Simulation summary

## Cu2Ni5Ru (space group Immm)
DFT-PBEsol results
unit-cell volume: 176.1 Å³
number of atoms in the cell: 16
volume per atom: 11.01 Å³

## BiPtCe (space group P63mc)
DFT-r2SCAN results
unit-cell volume (Z = 2): 153.2 Å³

## Al3CuAgPt (space group Pmm2)
HISS results
unit-cell volume: 103.5 Å³
number of formula units Z: 1

## PdFe (space group R-3m)
MEAM (force field) results
unit-cell volume (hexagonal axes, Z = 3): 82.11 Å³

## CaNa2Cl4 (space group Cmmm)
DFT-PBEsol results
unit-cell volume: 362.5 Å³
number of atoms in the cell: 14

## BaCuSi (space group P63/mmc)
r2SCAN+rVV10 results
unit-cell volume: 148.6 Å³
number of formula units Z: 2

## BaZn2O3 (space group Cmc21)
DFT-r2SCAN results
unit-cell volume (24 atoms): 360.2 Å³

## NpLaK2O6 (space group I4/m)
DFT-r2SCAN results
unit-cell volume (20 atoms): 333.4 Å³

## Cd4CuGaO6 (space group P2/m)
MACE-MPA-0 (machine-learned potential) results
unit-cell volume (12 atoms): 154.0 Å³
volume per atom: 12.83 Å³

## Mo2Y2O7 (space group I41/a)
r2SCAN+U results
unit-cell volume (Z = 4): 546.0 Å³

## Ga6AsSb5 (space group Cm)
DFT-r2SCAN results
unit-cell volume (24 atoms): 666.7 Å³

## PtLaAsO (space group P4/nmm)
DFT-r2SCAN results
unit-cell volume (Z = 2): 150.3 Å³